{"formula": "GaMnLa₂O₆", "sg": "P2₁/c", "case": "T = 300 K", "xc": "r2SCAN+U", "frequency ω at which the normalized cumulative κL reaches 50% [cm^-1]": 53, "frequency ω at which the normalized cumulative κL reaches 90% [cm^-1]": 238}